Formula & Symmetry & System & Functional & Remark & Result & measured \\
\hline
Fe$_{2}$O$_{5}$Ti & Cmcm & - & r2SCAN+U & - & density 4.34 g/cc; formation energy ΔE$_{cp}$ relative to the most competing phases 28 meV/atom & density = 4.4 g/cm³ (pseudobrookite) \\
Pd$_{2}$PtZr & Cmcm & - & DFT (r2SCAN) & - & net spin moment 0.00 μB per atom & - \\
ScGe (111) (Cmcm) deposited on In$_{2}$Ge$_{2}$O$_{7}$ (111) (C2/m) & - & - & r2SCAN+rVV10 & - & minimum interfacial distance 1.95 Å; interface dipole Δ -0.571 eV & - \\
Al$_{2}$F$_{6}$MoNa & Fm$\bar{3}$m & - & DFT (r2SCAN) & without LO-TO splitting & highest optical phonon frequency at Γ 541 cm-1 & - \\
ordered AgBSe$_{0.5}$S$_{1.5}$ & C2 & temperature: 600 K & DFT (r2SCAN) & - & median mean free path of heat carriers 1.3 nm; median velocity of the phonons responsible for heat conduction 1.7 km s⁻¹; median lifetime of the phonons responsible for heat conduction 1.2 ps & - \\
Al$_{5}$As$_{3}$S$_{3}$ & Pmm2 & C$_\text{As}$, Wyckoff position 1c at (0.5, 0, 0.26), growth conditions giving the defect its lowest formation energy & r2SCAN with HSE06 band edges & - & energy of formation for net charge 0 with the electron chemical potential at the VBM 2.19 eV; energy of formation for net charge -1 with the electron chemical potential at the VBM 2.27 eV & - \\
F$_{7}$IRb$_{2}$ & C2/c & - & DFT (r2SCAN) & - & NN I–F separation 2.02 Å; NN Rb–F separation 2.79 Å & - \\
CaMg$_{3}$O$_{4}$ & Pmmm & - & DFT (r2SCAN) & - & O 2p orbital occupancy per atom 5.5; oxygen 2p band centre (filled states only, valence band top at zero) -1.64 eV & - \\
olivine-type ErGeNaO$_{4}$ & - & temperature: 600 K & DFT (r2SCAN) & - & median mean free path of heat carriers 17 nm; median velocity of the phonons responsible for heat conduction 2.6 km s⁻¹; median lifetime of the phonons responsible for heat conduction 5.8 ps & - \\
interface of Hg$_{0.25}$Zn$_{0.4375}$Mg$_{0.3125}$S with Hg$_{x}$Zn$_{1-x}$Se (x = 0.0625), strained to GaAs (001) & - & - & HSE06 with spin–orbit coupling & - & conduction band offset of Hg$_{0.0625}$Zn$_{0.9375}$Se with respect to Hg$_{0.25}$Zn$_{0.4375}$Mg$_{0.3125}$S 0.352 eV; valence band offset of Hg$_{0.25}$Zn$_{0.4375}$Mg$_{0.3125}$S with respect to Hg$_{0.0625}$Zn$_{0.9375}$Se -0.726 eV; theoretical E$_{g}$(Hg$_{0.25}$Zn$_{0.4375}$Mg$_{0.3125}$S) 2.45 eV; theoretical E$_{g}$(Hg$_{0.0625}$Zn$_{0.9375}$Se) 2.07 eV & - \\
Hg$_{2}$PdSn & Cmce & - & r2SCAN+rVV10 & - & net spin moment 0.00 μB per atom & - \\
Ge$_{3}$Ni$_{2}$Sc & I4/mmm & - & DFT (r2SCAN) & - & Sc 3d contribution to N(E$_{F}$) in states per eV per Sc atom 0.70; Ni 3d contribution to N(E$_{F}$) in states per eV per Ni atom 0.56; Ge 4s contribution to N(E$_{F}$) in states per eV per Ge atom 0.033; Ge 4p contribution to N(E$_{F}$) in states per eV per Ge atom 0.25 & - \\
MgHg4STe4 & Imm2 & - & PET-MAD-S 1.6 (machine-learned potential) & - & frequency of the lowest Γ-point optical mode (negative values denote imaginary frequencies) 17.08 cm-1 & - \\
AlCuHfNi & F$\bar{4}$3m & - & DFT (r2SCAN) & - & stiffness coefficient c$_{11}$ 217 GPa; stiffness coefficient c$_{12}$ 135 GPa; stiffness coefficient c$_{44}$ 78.1 GPa & - \\
Cl$_{9}$Cs$_{3}$In$_{2}$ & R$\bar{3}$c & - & r2SCAN+rVV10 & - & Cs-projected ⟨ω$_{ph}$⟩ 54 cm-1; In-projected ⟨ω$_{ph}$⟩ 131 cm-1; Cl-projected ⟨ω$_{ph}$⟩ 158 cm-1 & - \\
BaYCuTe2Se & Cmcm & Y vacancy, in the growth that favours it most & r2SCAN+rVV10 with HSE06 band edges & - & energy of formation for net charge +1 with the electron chemical potential at the VBM 2.30 eV; energy of formation for net charge -3 with the electron chemical potential at the VBM 4.11 eV & - \\
HfNb2P & Cmcm & +1.5% biaxial strain in the (001) plane & HLE17 & - & density of states within about 0.2 eV of the Fermi energy 0.479 states/eV per atom & - \\
Ca2PbTe3 & P-3m1 & - & PET-OMAD-S (machine-learned potential) & - & formation energy -1.20 eV atom⁻¹ & - \\
Eu$_{2}$O$_{2}$Te & I4/mmm & - & hybrid DFT (HSE06) & - & theoretical bandgap E$_{g}$ for a single spin orientation 2.48 eV & - \\
Zr3Co2In3 & P-62m & - & DFT (r2SCAN) & - & formation energy -0.40 eV atom⁻¹ & - \\
Mo (110) deposited on Al$_{2}$O$_{3}$ (01$\bar{1}$2) (corundum structure) & - & - & r2SCAN+rVV10 & - & interface distance d$_{int}$ 2.04 Å & - \\
Cr$_{3}$MnSnV & P3m1 & - & DFT (r2SCAN) & - & theoretical electronic band gap 0.00 eV & - \\
AlSbO3 & R-3 & - & r2SCAN+rVV10 shifted to the HSE06 gap & - & n$_{o}$(589 nm) 2.00; refractive index for 589 nm light polarised parallel to the c-axis 1.88 & - \\
Zr0.75V0.25O2 & P21/c & random alloy & DFT (r2SCAN) & - & average magnitude of the local V spin moment (atomic spheres) 0.77 Bohr magnetons & - \\
N$_{2}$SZr$_{2}$ & P6$_{3}$/mmc & holes & HSE06 with spin–orbit coupling & - & maximum S²σ/τ at room temperature 2.8 ×10¹⁰ W/(m K² s); maximum S²σ/τ at 600 K 6.9 ×10¹⁰ W/(m K² s) & - \\
γ-GeSe$_{4}$Sr$_{2}$ & - & Li$_\text{Sr}$, 4b lattice site, (x, y, z) = (0.25, 0.19, 0.45), growth limit where this defect forms most easily & r2SCAN+rVV10 with HSE06 band edges & further charges may be stable & energy of formation for net charge +1 with the electron chemical potential at the VBM 1.14 eV; energy of formation for net charge 0 with the electron chemical potential at the VBM 0.96 eV; energy of formation for net charge -1 with the electron chemical potential at the VBM 1.59 eV & - \\
AgGaLaNi & R3m & fixed LaNiCuGa cell & hybrid DFT (HSE06) & - & frequency of the lowest Γ-point optical mode (negative values denote imaginary frequencies) 96.49 cm-1 & - \\
GaGe$_{4}$Pd$_{3}$Y$_{2}$ & P$\bar{4}$m2 & - & DFT (r2SCAN) & - & cell volume per atom 18.3 Å^3/atom & - \\
As$_{4}$Ba$_{2}$Mn$_{3}$O$_{2}$Ti & Fmmm & - & DFT (PBEsol) & not the ground state & formation energy -1.12 eV atom⁻¹ & - \\
BaCaPuO6 & P-31c & - & DFT (r2SCAN) & - & energy above the hull (EAH) 141 meV/atom; crystal binding energy relative to isolated atoms 5.32 eV atom⁻¹; density 5.45 g/cc; formation energy per atom including spin-orbit coupling -2.699 eV atom⁻¹ & - \\
Am$_{3}$O$_{6}$Sc & R$\bar{3}$ & - & DFT (r2SCAN) & - & cell volume per atom 15.3 Å^3/atom & - \\
Fe$_{2}$InTi$_{3}$ & P4/mmm & - & DFT (r2SCAN) & - & theoretical electronic band gap 0.00 eV & - \\